With r²SCAN+rVV10, we obtain for Pu₂Br₅ (P2₁/m) a unit cell volume of 437.1 Å³, a number of formula units Z of 2 and a volume per atom of 31.22 Å³. With r²SCAN+rVV10, we obtain for Sn2SeS (R-3m) a cell volume V (hexagonal axes) of 305.8 Å³, a number of formula units Z of 3 and a volume per atom of 25.48 Å³. With DFT (r2SCAN), we obtain for Ga₃Ru₄Mn (Im-3m) a unit-cell volume of 215.0 Å³ and a number of atoms in the cell of 16. Calculations on PbNiCoMn (F-43m) with rVV10 yield a cell volume V of 238.8 Å³, a number of formula units Z of 4 and a volume per atom of 14.92 Å³. With r²SCAN+D4+SOC, we obtain for Cd3HgSTe3 (P3m1) a volume of the conventional unit cell (8 atoms) of 257.7 Å³. With PET-OMat-S (machine-learned potential), we obtain for ZnSnN2 (R3m) a volume of the unit cell (hexagonal axes, 12 atoms) of 168.3 Å³. With DFT (PBEsol), we obtain for CaBa₂Te₃ (P-3m1) a unit cell volume (Z = 1) of 228.6 Å³ and a volume per atom of 38.09 Å³. With hybrid DFT (HSE06), we obtain for BaSiN₂ (I-42d) a unit cell volume (Z = 4) of 229.1 Å³ and a volume per atom of 14.32 Å³. With DFT (r2SCAN), we obtain for WYN₃ (Ama2) a unit cell volume (Z = 4) of 295.9 Å³. Calculations on Ba4GaSb4 (P42/nmc) with r²SCAN+rVV10 yield a unit cell volume of 707.8 Å³ and a number of formula units Z of 2. Calculations on PbSrNa₂ (Pnma) with DFT (r2SCAN) yield a unit cell volume (16 atoms) of 543.2 Å³. With DFT (r2SCAN), we obtain for AgCa₆Si₂ (Immm) a unit cell volume of 1057 Å³ and a number of formula units Z of 4.